First-principles data

HSE06 + spin-orbit coupling gives MgS0.875Te0.125/Hg0.5625Mg0.4375S on GaAs(001) a CBO (Hg$_{0.5625}$Mg$_{0.4375}$S − MgS$_{0.875}$Te$_{0.125}$) of -1.619 eV, a VBO (MgS$_{0.875}$Te$_{0.125}$ − Hg$_{0.5625}$Mg$_{0.4375}$S) of -0.025 eV, a computed energy gap of MgS$_{0.875}$Te$_{0.125}$ of 3.401 eV and a computed energy gap of Hg$_{0.5625}$Mg$_{0.4375}$S of 1.757 eV.

HSE06 + spin-orbit coupling predicts that an In$_{0.3125}$Al$_{0.6875}$As$_{0.1875}$Sb$_{0.8125}$/GaSb heterostructure grown on InAs(001) has a CBO (GaSb − In$_{0.3125}$Al$_{0.6875}$As$_{0.1875}$Sb$_{0.8125}$) of -0.407 eV, a VBO (In$_{0.3125}$Al$_{0.6875}$As$_{0.1875}$Sb$_{0.8125}$ − GaSb) of -0.320 eV, a computed energy gap of In$_{0.3125}$Al$_{0.6875}$As$_{0.1875}$Sb$_{0.8125}$ of 1.34 eV and a computed energy gap of GaSb of 0.610 eV.

HSE06 + spin-orbit coupling predicts that In0.125Ga0.875As/Al0.5Ga0.5As0.875Sb0.125 on GaAs(001) has a CBO (Al$_{0.5}$Ga$_{0.5}$As$_{0.875}$Sb$_{0.125}$ − In$_{0.125}$Ga$_{0.875}$As) of 0.477 eV, a VBO (In$_{0.125}$Ga$_{0.875}$As − Al$_{0.5}$Ga$_{0.5}$As$_{0.875}$Sb$_{0.125}$) of 0.0956 eV, a computed energy gap of In$_{0.125}$Ga$_{0.875}$As of 1.09 eV and a computed energy gap of Al$_{0.5}$Ga$_{0.5}$As$_{0.875}$Sb$_{0.125}$ of 1.66 eV.

HSE06 + spin-orbit coupling gives an In$_{0.375}$Al$_{0.375}$Ga$_{0.25}$As/In$_{0.3125}$Al$_{0.6875}$As heterostructure grown on In$_{0.3125}$Al$_{0.6875}$As(001) a CBO (In$_{0.3125}$Al$_{0.6875}$As − In$_{0.375}$Al$_{0.375}$Ga$_{0.25}$As) of 0.400 eV, a VBO (In$_{0.375}$Al$_{0.375}$Ga$_{0.25}$As − In$_{0.3125}$Al$_{0.6875}$As) of 0.171 eV, a computed energy gap of In$_{0.375}$Al$_{0.375}$Ga$_{0.25}$As of 1.311 eV and a computed energy gap of In$_{0.3125}$Al$_{0.6875}$As of 1.883 eV.

HSE06 + spin-orbit coupling predicts that a Si$_{0.09375}$Ge$_{0.90625}$/MgS heterostructure grown on Ge(110) (remark: this method failed a lab check: barrier for electrons) has a CBO (MgS − Si$_{0.09375}$Ge$_{0.90625}$) of 0.477 eV.

HSE06 + spin-orbit coupling gives a ZnSe$_{0.25}$Te$_{0.75}$/Hg$_{0.1875}$Cd$_{0.5}$Mg$_{0.3125}$S$_{0.5}$Se$_{0.5}$ heterostructure grown on InP(001) a CBO (Hg$_{0.1875}$Cd$_{0.5}$Mg$_{0.3125}$S$_{0.5}$Se$_{0.5}$ − ZnSe$_{0.25}$Te$_{0.75}$) of -1.09 eV, a VBO (ZnSe$_{0.25}$Te$_{0.75}$ − Hg$_{0.1875}$Cd$_{0.5}$Mg$_{0.3125}$S$_{0.5}$Se$_{0.5}$) of 1.08 eV, a computed energy gap of ZnSe$_{0.25}$Te$_{0.75}$ of 1.86 eV and a computed energy gap of Hg$_{0.1875}$Cd$_{0.5}$Mg$_{0.3125}$S$_{0.5}$Se$_{0.5}$ of 1.86 eV.

HSE06 + spin-orbit coupling predicts that an In$_{0.25}$Al$_{0.75}$As$_{0.875}$P$_{0.125}$/GaAs heterostructure grown on GaAs(110) has a CBO (GaAs − In$_{0.25}$Al$_{0.75}$As$_{0.875}$P$_{0.125}$) of -0.092 eV, a VBO (In$_{0.25}$Al$_{0.75}$As$_{0.875}$P$_{0.125}$ − GaAs) of -0.336 eV, a computed energy gap of In$_{0.25}$Al$_{0.75}$As$_{0.875}$P$_{0.125}$ of 1.731 eV and a computed energy gap of GaAs of 1.304 eV.

HSE06 + spin-orbit coupling gives an In$_{0.6875}$Ga$_{0.3125}$As/In$_{0.5}$Ga$_{0.5}$As heterostructure grown on AlAs$_{0.5625}$Sb$_{0.4375}$(001) a CBO (In$_{0.5}$Ga$_{0.5}$As − In$_{0.6875}$Ga$_{0.3125}$As) of 0.124 eV, a VBO (In$_{0.6875}$Ga$_{0.3125}$As − In$_{0.5}$Ga$_{0.5}$As) of 0.052 eV, a computed energy gap of In$_{0.6875}$Ga$_{0.3125}$As of 0.478 eV and a computed energy gap of In$_{0.5}$Ga$_{0.5}$As of 0.654 eV.

HSE06 + spin-orbit coupling gives an In$_{0.1875}$Ga$_{0.8125}$Sb/InAs heterostructure grown on GaSb(110) a CBO (InAs − In$_{0.1875}$Ga$_{0.8125}$Sb) of -0.875 eV, a VBO (In$_{0.1875}$Ga$_{0.8125}$Sb − InAs) of 0.677 eV, a computed energy gap of In$_{0.1875}$Ga$_{0.8125}$Sb of 0.452 eV and a computed energy gap of InAs of 0.253 eV.

HSE06 + spin-orbit coupling gives a Hg$_{0.1875}$Mg$_{0.8125}$S$_{0.3125}$Se$_{0.6875}$/Zn$_{0.5625}$Mg$_{0.4375}$S$_{0.4375}$Te$_{0.5625}$ heterostructure grown on Zn$_{0.125}$Mg$_{0.875}$Se(001) a CBO (Zn$_{0.5625}$Mg$_{0.4375}$S$_{0.4375}$Te$_{0.5625}$ − Hg$_{0.1875}$Mg$_{0.8125}$S$_{0.3125}$Se$_{0.6875}$) of 0.689 eV, a VBO (Hg$_{0.1875}$Mg$_{0.8125}$S$_{0.3125}$Se$_{0.6875}$ − Zn$_{0.5625}$Mg$_{0.4375}$S$_{0.4375}$Te$_{0.5625}$) of -0.940 eV, a computed energy gap of Hg$_{0.1875}$Mg$_{0.8125}$S$_{0.3125}$Se$_{0.6875}$ of 2.593 eV and a computed energy gap of Zn$_{0.5625}$Mg$_{0.4375}$S$_{0.4375}$Te$_{0.5625}$ of 2.341 eV.

HSE06 + spin-orbit coupling gives an In$_{0.4375}$Al$_{0.375}$Ga$_{0.1875}$As/In$_{0.8125}$Al$_{0.1875}$P heterostructure grown on InP(001) a CBO (In$_{0.8125}$Al$_{0.1875}$P − In$_{0.4375}$Al$_{0.375}$Ga$_{0.1875}$As) of 0.157 eV, a VBO (In$_{0.4375}$Al$_{0.375}$Ga$_{0.1875}$As − In$_{0.8125}$Al$_{0.1875}$P) of 0.319 eV, a computed energy gap of In$_{0.4375}$Al$_{0.375}$Ga$_{0.1875}$As of 1.199 eV and a computed energy gap of In$_{0.8125}$Al$_{0.1875}$P of 1.676 eV.

HSE06 + spin-orbit coupling gives In0.1875Ga0.8125N/Al0.0625Ga0.9375N on GaN(0001) a CBO (Al$_{0.0625}$Ga$_{0.9375}$N − In$_{0.1875}$Ga$_{0.8125}$N) of 0.597 eV, a computed energy gap of In$_{0.1875}$Ga$_{0.8125}$N of 2.385 eV and a computed energy gap of Al$_{0.0625}$Ga$_{0.9375}$N of 3.346 eV.

HSE06 + spin-orbit coupling gives Cd0.125Zn0.875O/Mg0.1875Zn0.8125O on ZnO(10−10) a CBO (Mg$_{0.1875}$Zn$_{0.8125}$O − Cd$_{0.125}$Zn$_{0.875}$O) of 0.494 eV, a computed energy gap of Cd$_{0.125}$Zn$_{0.875}$O of 2.15 eV and a computed energy gap of Mg$_{0.1875}$Zn$_{0.8125}$O of 2.84 eV.

HSE06 + spin-orbit coupling predicts that an Al$_{0.0625}$Ga$_{0.9375}$N/AlN heterostructure grown on Al$_{0.625}$Ga$_{0.375}$N(0001) has a CBO (AlN − Al$_{0.0625}$Ga$_{0.9375}$N) of 1.322 eV, a computed energy gap of Al$_{0.0625}$Ga$_{0.9375}$N of 3.427 eV and a computed energy gap of AlN of 5.426 eV.

HSE06 + spin-orbit coupling predicts that an In$_{0.875}$Ga$_{0.125}$As/GaAs$_{0.5625}$P$_{0.0625}$Sb$_{0.375}$ heterostructure grown on InP(001) has a CBO (GaAs$_{0.5625}$P$_{0.0625}$Sb$_{0.375}$ − In$_{0.875}$Ga$_{0.125}$As) of 0.535 eV, a VBO (In$_{0.875}$Ga$_{0.125}$As − GaAs$_{0.5625}$P$_{0.0625}$Sb$_{0.375}$) of -0.239 eV, a computed energy gap of In$_{0.875}$Ga$_{0.125}$As of 0.369 eV and a computed energy gap of GaAs$_{0.5625}$P$_{0.0625}$Sb$_{0.375}$ of 0.665 eV.

a dielectric-dependent hybrid + spin-orbit coupling gives a Ca$_{0.5}$Pb$_{0.5}$SnO$_{3}$/Ba$_{0.5}$Sr$_{0.5}$TiO$_{3}$ heterostructure grown on SrTiO$_{3}$(001) (remark: this method failed a lab check: barrier for electrons) a CBO (Ba$_{0.5}$Sr$_{0.5}$TiO$_{3}$ − Ca$_{0.5}$Pb$_{0.5}$SnO$_{3}$) of -0.744 eV.

HSE06 + spin-orbit coupling predicts that a Si$_{0.125}$Ge$_{0.875}$/Si$_{0.875}$Ge$_{0.125}$ heterostructure grown on Si$_{0.375}$Ge$_{0.625}$(001) has a CBO (Si$_{0.875}$Ge$_{0.125}$ − Si$_{0.125}$Ge$_{0.875}$) of -0.617 eV, a VBO (Si$_{0.125}$Ge$_{0.875}$ − Si$_{0.875}$Ge$_{0.125}$) of 0.533 eV, a computed energy gap of Si$_{0.125}$Ge$_{0.875}$ of 0.834 eV and a computed energy gap of Si$_{0.875}$Ge$_{0.125}$ of 0.750 eV.

a dielectric-dependent hybrid + spin-orbit coupling predicts that an AgNbO$_{3}$/Ba$_{0.5}$Ca$_{0.5}$Hf$_{0.75}$Ge$_{0.25}$O$_{3}$ heterostructure grown on Ba$_{0.5}$Ca$_{0.5}$Hf$_{0.75}$Ge$_{0.25}$O$_{3}$(001) (remark: this method failed a lab check: barrier for electrons) has a CBO (Ba$_{0.5}$Ca$_{0.5}$Hf$_{0.75}$Ge$_{0.25}$O$_{3}$ − AgNbO$_{3}$) of 2.884 eV.

HSE06 + spin-orbit coupling gives a Ge/Si$_{0.625}$Ge$_{0.375}$ heterostructure grown on Si$_{0.1875}$Ge$_{0.8125}$(110) a CBO (Si$_{0.625}$Ge$_{0.375}$ − Ge) of -0.209 eV, a VBO (Ge − Si$_{0.625}$Ge$_{0.375}$) of 0.468 eV, a computed energy gap of Ge of 0.662 eV and a computed energy gap of Si$_{0.625}$Ge$_{0.375}$ of 0.922 eV.

a dielectric-dependent hybrid + spin-orbit coupling gives a β-Al$_{0.25}$In$_{0.25}$Ga$_{1.5}$O$_{3}$/β-Al$_{0.5}$In$_{0.25}$Ga$_{1.25}$O$_{3}$ heterostructure grown on β-Al$_{0.25}$In$_{0.25}$Ga$_{1.5}$O$_{3}$($\bar{2}$01) a CBO (β-Al$_{0.5}$In$_{0.25}$Ga$_{1.25}$O$_{3}$ − β-Al$_{0.25}$In$_{0.25}$Ga$_{1.5}$O$_{3}$) of 0.172 eV, a computed energy gap of β-Al$_{0.25}$In$_{0.25}$Ga$_{1.5}$O$_{3}$ of 4.95 eV and a computed energy gap of β-Al$_{0.5}$In$_{0.25}$Ga$_{1.25}$O$_{3}$ of 5.07 eV.